rhombohedral Li4 S8 Tb1 Y3 (R-3m, no. 166) | DFT-r2SCAN | first-neighbor distance r(Li–S): 2.73 Å | first-neighbor distance r(Y–S): 2.73 Å | first-neighbor distance r(Tb–S): 2.74 Å
trigonal Mo1 S4 Se2 W2 (P3m1, no. 156) | r2SCAN+rVV10 | electric field gradient V$_{zz}$ at Mo: -5.43 ×10²¹ V/m² | molybdenum electric field gradient (EFG) asymmetry parameter: 0.00 | abs(C$_{Q}$) for Mo: 2.89 MHz | position of the highest-frequency peak in the molybdenum NQR spectrum: 0.866 MHz
tetragonal Ba1 K2 Sn1 Te4 (I-42m, no. 121) | r2SCAN+rVV10 | formation enthalpy: -1.16 eV atom⁻¹
V5Ni4Pd (P4/mmm) | DFT-r2SCAN | volume per atom: 12.2 Å^3/atom
tetragonal GeS$_{2}$ (I-42d, no. 122) | DFT-r2SCAN | polycrystalline shear modulus in the Voigt-Reuss-Hill approximation: 16.30 GPa | polycrystalline Young's modulus (Hill): 39.87 GPa | elastic tensor component C$_{11}$: 45.81 GPa | elastic tensor component C$_{12}$: -1.28 GPa | elastic tensor component C$_{13}$: 24.94 GPa [experiment: GeS2 (amorphous): shear modulus 8.9 GPa, Young's modulus 20 GPa]
Cs2KAmBr6 (Fm-3m) | r2SCAN+rVV10 | m*$_{DOS}$ (electrons): 3.3 m_0 | N$_{c}$ at 300 K: 1.5e+20 cm⁻³ | gap to the next-higher conduction band in the same spin channel: 3.34 eV | energy separation to the opposite-spin conduction band minimum: 2.63 eV | m$_{h}$*: 11 m_0 | DOS effective mass m*$_{DOS}$ (holes): 6.3 m_0
Na$_{2}$MgSi$_{5}$O$_{12}$ clinopyroxene, n-type conduction | HSE06+SOC | (PF/τ)_max (300 K): 2.8 ×10¹⁰ W/(m K² s) | (PF/τ)_max (600 K): 7.5 ×10¹⁰ W/(m K² s) | (PF/τ)_max (900 K): 14 ×10¹⁰ W/(m K² s)
rhombohedral Cd1 La2 Mn1 O6 (R3, no. 146), ordering with R3 symmetry, 57% of pairs unlike | mBEEF (remark: doubtful: it includes the strain energy of another functional's geometry) | formation enthalpy: -2.74 eV atom⁻¹
monoclinic Ag1 Pd2 (C2/m, no. 12) | DFT-r2SCAN | modulus of rigidity: 44.6 GPa | Young's modulus of elasticity: 122 GPa | Poisson's ratio σ: 0.37 | calculated density: 11.3 g/cc | bulk modulus (K): 152 GPa | universal anisotropy index A^U: 0.47
rhombohedral Ca2 N1 (R-3m, no. 166), (0001)-oriented surface, top layer Ca, then N | r2SCAN+rVV10 | cleavage energy E$_{cl}$: 70.5 meV/Å^2 | mean in-plane tensile surface stress: -0.2 N/m
LiVO3 (P21/c) | DFT-r2SCAN | ε$_{∞}$ (r2SCAN): 3.63
chalcopyrite CdSnP$_{2}$ (I-42d, no. 122) | HSE06+D3 | calculated band gap E$_{g}$: 1.38 eV [experiment: band gap 1.16 eV (chalcopyrite, 300 K, direct, undoped)]